{"formula": "WAl2", "sg": "Cmcm", "xc": "DFT-r2SCAN", "energy above the convex hull [meV/atom]": 53, "E_coh per atom [eV atom⁻¹]": 5.18, "electronic DOS g(E_F) [per eV per atom]": 0.25, "bare Sommerfeld coefficient [mJ/(mol K²)]": 1.77, "density [g/cc]": 8.77, "formation energy per atom including spin-orbit coupling [eV atom⁻¹]": -0.115}
{"formula": "MgGaSn2", "sg": "P4/mmm", "xc": "DFT-r2SCAN", "energy above the convex hull [meV/atom]": 174, "E_coh per atom [eV atom⁻¹]": 2.70, "electronic DOS g(E_F) [per eV per atom]": 0.44, "bare Sommerfeld coefficient [mJ/(mol K²)]": 4.12, "density [g/cc]": 5.96, "formation energy per atom including spin-orbit coupling [eV atom⁻¹]": 0.070}